| Crystal | Space group | Case | Theory | Remark | Result |
|---|---|---|---|---|---|
| Sn2TeS3 | C2/m | F on Te's site | hybrid DFT (HSE06) | further charges may be stable | transition level ε(+/0) measured from the VBM 1.03 eV; transition level ε(+/0) measured down from the CBM 0.03 eV |
| 2H-S2Sn | No. 164 | point defect N(S) | r²SCAN+rVV10 with HSE06 band edges | further charges may be stable | transition level ε(3+/0) measured from the VBM 0.79 eV; transition level ε(3+/0) measured down from the CBM 1.53 eV; transition level ε(0/-) measured from the VBM 1.27 eV; transition level ε(0/-) measured down from the CBM 1.05 eV |
| BaCuScTe2Se | Cmcm | Mg on Sc's site | r²SCAN+rVV10 with HSE06 band edges | - | transition level ε(0/-) measured from the VBM 0.01 eV; transition level ε(0/-) measured down from the CBM 1.00 eV |
| CsErSe3Zn | No. 63 | point defect N(Se), 4c site (0, 0.95, 0.25) | r²SCAN+rVV10 with HSE06 band edges | further charges may be stable; 4f levels left out | transition level ε(0/-) measured from the VBM 0.43 eV; transition level ε(0/-) measured down from the CBM 2.62 eV |
| Mg5ZnO6 | C2/m | Mg vacancy, site 4g at 0 0.33 0 | hybrid DFT (HSE06) | - | transition level ε(-/2-) measured from the VBM 0.91 eV; transition level ε(-/2-) measured down from the CBM 4.59 eV |
| NaO8Ta3 | No. 72 | point defect Ti(Ta), 8j site at (0.24, 0.26, 0) | r²SCAN with HSE06 band edges | - | transition level ε(+/-) measured from the VBM 1.10 eV; transition level ε(+/-) measured down from the CBM 3.13 eV |
| Na2O7Sb4 | No. 15 | point defect Sn(Sb), 8f site, fractional coordinates 0.14, 0.25, 0.68 | r²SCAN with HSE06 band edges | - | transition level ε(+/0) measured from the VBM 1.04 eV; transition level ε(+/0) measured down from the CBM 3.00 eV; transition level ε(0/-) measured from the VBM 1.41 eV; transition level ε(0/-) measured down from the CBM 2.63 eV |
| C2H4K2N2O5 | No. 14 | point defect v(K), on the 4e position, fractional coordinates 0.19, 0.74, 0.22 | r²SCAN+rVV10 with HSE06 band edges | further charges may be stable | transition level ε(0/-) measured from the VBM 1.76 eV; transition level ε(0/-) measured down from the CBM 2.75 eV |
| ScGa3N4 | Cm | Si on Ga's site, site 2a at 0.5 0 0.49 | DD-RSH-CAM | further charges may be stable | transition level ε(+/0) measured from the VBM 3.72 eV; transition level ε(+/0) measured down from the CBM 0.03 eV |
| β-Ba2O4Ti | - | point defect Cl(O), on the 4e position, fractional coordinates 0.14, 0.68, 0.64 | r²SCAN with HSE06 band edges | further charges may be stable | transition level ε(+/0) measured from the VBM 4.35 eV; transition level ε(+/0) measured down from the CBM 1.39 eV; transition level ε(0/-) measured from the VBM 4.95 eV; transition level ε(0/-) measured down from the CBM 0.79 eV |
| hexagonal La2O3 | - | point defect Sr(La) | hybrid DFT (HSE06) | the host may rearrange around Sr_La(+1) | transition level ε(+/0) measured from the VBM 0.41 eV; transition level ε(+/0) measured down from the CBM 4.90 eV |
| Ga4MgO7 | No. 15 | point defect v(Mg) | r²SCAN with HSE06 band edges | further charges may be stable | transition level ε(-/2-) measured from the VBM 2.07 eV; transition level ε(-/2-) measured down from the CBM 2.44 eV |